DFT results

We ran DFT (r2SCAN) on CsRbHOCl in P1, #1 (under biaxial strain of +1.5% in the (001) plane, other dimensions fixed) and found that its average nearest-neighbor distance ⟨d_NN⟩ is 2.130 angstrom, its shortest bond length from Cl to its first coordination sphere is 2.952 angstrom and its maximum distance from Cl to its first-shell neighbors is 2.952 angstrom.
We ran DFT (r2SCAN) on V2Cr2C3 in C2/m (+1.5% biaxial strain in the (001) plane, other dimensions held) and found that its average nearest-neighbor distance ⟨d_NN⟩ is 1.976 angstrom, its shortest bond length from C to its first coordination sphere is 1.951 angstrom and its maximum distance from C to its first-shell neighbors is 2.089 angstrom.
When β-acetonitrile (C2H3N) in Cmc21 (+4.5% uniaxial strain along [010], other dimensions held) is calculated with HSE06+D3, the average nearest-neighbor distance ⟨d_NN⟩ is 1.112 angstrom, the shortest bond length from C to its first coordination sphere is 1.091 angstrom and the maximum distance from C to its first-shell neighbors is 1.155 angstrom.
We ran DFT-PBEsol on K3RbIn2Sb2 in Pm, #6 (lattice fixed to that of K3RbAg2Sb2) and found that its average nearest-neighbor distance ⟨d_NN⟩ is 3.214 angstrom and its average In-site bond length (2 nearest neighbors) is 2.975 angstrom.
When Hf2TiCN2 in I4/mmm, #139 (lattice fixed to that of Hf2ZrCN2) is calculated with DFT (r2SCAN), the average nearest-neighbor distance ⟨d_NN⟩ is 2.248 angstrom and the average Ti-site bond length (6 nearest neighbors) is 2.296 angstrom.